[SOGGA] rock-salt ScS [Fm-3m], -1.5% uniaxial strain along [001]: lowest optical phonon at the zone centre (negative if imaginary) = 329.3 cm⁻¹
[rVV10] WMoSe4 [Cm], pressure: 2 GPa: lowest optical phonon at the zone centre (negative if imaginary) = 97.18 cm⁻¹
[PET-OMat-S (machine-learned potential)] Nb15In [Pm-3m]: lowest optical phonon at the zone centre (negative if imaginary) = 88.09 cm⁻¹
[SevenNet-0 (machine-learned potential)] LuRhH6 [R-3m], on the lattice of LaRhH6: lowest optical phonon at the zone centre (negative if imaginary) = -403.2 cm⁻¹